First-principles data

BaCoN (P4/mmm) was studied in r²SCAN+rVV10, where its maximum local magnetic moment equals 1.37 Bohr magnetons, its Js equals 0.00 T, its magnitude of the spin polarization at the Fermi level equals 0.0 % and its E(lowest non-FM order) − E(FM) equals -304.3 meV per magnetic atom.
Within DFT (r2SCAN), HfNiIr2 (Fm-3m) is found to have a maximum local magnetic moment of 1.22 Bohr magnetons, a Js of 0.00 T, a magnitude of the spin polarization at the Fermi level of 0.0 % and an E(lowest non-FM order) − E(FM) of -62 meV per magnetic atom.
Within r²SCAN+U, K2Fe2O(AsO4)2 (P-1) is found to have a maximum local magnetic moment of 3.78 Bohr magnetons, a Js of 0.00 T and an E(lowest non-FM order) − E(FM) of -130 meV per magnetic atom.
Within DFT (r2SCAN), Ba4Mn3NbO12 (R-3m) is found to have a maximum local magnetic moment of 2.28 Bohr magnetons.
VCl3 (P63/mcm) was studied in r²SCAN+U+rVV10, where its maximum local magnetic moment equals 1.69 Bohr magnetons, its Js equals 0.00 T and its E(lowest non-FM order) − E(FM) equals -40 meV per magnetic atom.
Within DFT (r2SCAN), LiO3 (P42nm) is found to have a maximum local magnetic moment of 0.29 Bohr magnetons, a Js of 0.00 T and an E(lowest non-FM order) − E(FM) of -3.7 meV per magnetic atom.
Within DFT (r2SCAN), Ho2LuNi2 (C2/m) (remark: 4f moments left out; the magnetic order is undecided) is found to have a maximum local magnetic moment of 0.04 Bohr magnetons, a Js of 0.03 T and an E(lowest non-FM order) − E(FM) of 4 meV per magnetic atom.
YCrSbO6 (P312) was studied in r²SCAN+U, where its maximum local magnetic moment equals 1.73 Bohr magnetons, its Js equals 0.00 T and its E(lowest non-FM order) − E(FM) equals -1 meV per magnetic atom.
Within r²SCAN+U, FeAmO3 (Pnma) is found to have a maximum local magnetic moment of 5.43 Bohr magnetons, a Js of 1.18 T and an E(lowest non-FM order) − E(FM) of -147 meV per magnetic atom.
BaTc2As2 (I4/mmm) was studied in DFT (r2SCAN) (remark: the magnetic order is undecided), where its maximum local magnetic moment equals 0.78 Bohr magnetons, its Js equals 0.18 T, its magnitude of the spin polarization at the Fermi level equals 6 % and its E(lowest non-FM order) − E(FM) equals 1 meV per magnetic atom.
Within DFT (r2SCAN), Ti2Pd2In (P4/mbm) (remark: the magnetic order is undecided) is found to have a maximum local magnetic moment of 0.10 Bohr magnetons, a Js of 0.00 T, a magnitude of the spin polarization at the Fermi level of 0.0 % and an E(lowest non-FM order) − E(FM) of -3 meV per magnetic atom.
MgFeInS4 (Imma) was studied in DFT (r2SCAN), where its maximum local magnetic moment equals 3.80 Bohr magnetons, its Js equals 0.00 T and its E(lowest non-FM order) − E(FM) equals -86 meV per magnetic atom.
TiTcAl6 (P4/mmm) was studied in DFT (r2SCAN) (remark: the magnetic order is undecided), where its maximum local magnetic moment equals 0.90 Bohr magnetons, its Js equals 0.00 T, its magnitude of the spin polarization at the Fermi level equals 0.0 % and its E(lowest non-FM order) − E(FM) equals -1 meV per magnetic atom.
LiAg2BiNiO5 (Cmcm) was studied in r²SCAN+U, where its maximum local magnetic moment equals 1.69 Bohr magnetons, its Js equals 0.00 T and its E(lowest non-FM order) − E(FM) equals -2 meV per magnetic atom.
Within DFT (r2SCAN), CdFeInS4 (P3m1) is found to have a maximum local magnetic moment of 3.43 Bohr magnetons, a Js of 0.00 T and an E(lowest non-FM order) − E(FM) of -346 meV per magnetic atom.
Li2Co2(SO4)3 (C2) was studied in r²SCAN+U, where its maximum local magnetic moment equals 2.56 Bohr magnetons and its E(lowest non-FM order) − E(FM) equals -3 meV per magnetic atom.